[r2SCAN+rVV10] C18H33N3O5 (#1): electron band mass = 7.70 m₀
[PBEsol] NaCu2VSe4 (P-42m) (remark: doubtful): electron band mass = 2.46 m₀